Simulation summary

Cu3MgSi4O12 (space group P21) / r2SCAN+U / unit cell volume 429.6 Å³ / number of atoms in the cell 40
Pt2Mo-type VNi2 (space group Immm) / PET-OMat-S (machine-learned potential) / unit cell volume (6 atoms) 68.49 Å³
Zn2AuZr (space group No. 123) / PET-OMAD-S (machine-learned potential) / volume of the conventional unit cell 67.27 Å³ / number of atoms in the cell 4 / volume per atom 16.82 Å³
CoIr2Mn (space group No. 123) / DFT (PBEsol) / cell volume V 49.77 Å³ / number of formula units Z 1
Ag3Ca3SbP2 (space group No. 189) / DFT (r2SCAN) / cell volume 193.1 Å³ / number of formula units Z 1 / volume per atom 21.46 Å³
AlLa3Te6 (space group No. 36) / r2SCAN+rVV10 / cell volume 1432 Å³ / number of formula units Z 4
Sn2CaS3 (space group No. 139) / hybrid DFT (HSE06) / conventional cell volume 290.7 Å³ / number of formula units Z 2 / volume per atom 24.22 Å³
CrTaC (space group No. 156) / DFT (r2SCAN) / volume of the conventional unit cell 35.35 Å³ / number of atoms in the cell 3 / volume per atom 11.78 Å³